Computed values

vanadium nitride (100)/silver copper sulfide (010) by r2SCAN+rVV10 with HSE06 band edges (remark: this method failed a lab check: a barrier's change between two metals on one substrate) => φ_Bn 0.28 eV, φ_Bp 0.85 eV
Ba3ZnSb2O9 (P-3m1) by r²SCAN => ab-plane effective electron mass 0.21 m_e, effective mass of electrons along the crystallographic c axis 0.22 m_e
Ba2CoPtN (P4/mmm) by r²SCAN => interband part of Im ε(ω) at a photon energy of 0.5 eV 14, interband part of Im ε(ω) at a photon energy of 0.75 eV 11, interband part of Im ε(ω) at a photon energy of 1 eV 11, interband part of Im ε(ω) at a photon energy of 1.25 eV 12, interband part of Im ε(ω) at a photon energy of 1.5 eV 11, interband part of Im ε(ω) at a photon energy of 2 eV 16
SrHg2Cl6 (C2/m) by r2SCAN+rVV10 => exfoliation energy 13.9 meV/Å², energy per atom required to isolate a layer from the bulk 46 meV atom⁻¹, exfoliation energy relative to a lower-energy bulk stacking 17.3 meV/Å², ionization potential of the 2D sheet 7.66 eV